Calculated properties

DFT (r2SCAN) gives CrMn6Al5 (Cmmm) an average atomic basin volume of chromium from Bader analysis of 13.3 Å³, an average atomic basin volume of manganese from Bader analysis of 15.4 Å³ and an average atomic basin volume of aluminum from Bader analysis of 11.6 Å³.